When intermetallic Al₅WCo₄ (No. 123) is calculated with HISS, the density of electronic states g(E) within roughly 0.2 eV on either side of the Fermi level is 0.261 states/eV per atom.

When the hafnium germanide Hf₃Ge₂ (No. 127) (shear strain of +4.5% between the [001] and [110] directions) is calculated with HSE06, the density of electronic states g(E) within roughly 0.2 eV on either side of the Fermi level is 0.483 states/eV per atom, the elastic strain energy is 13.47 meV atom⁻¹ and the shear stress is 5.077 GPa.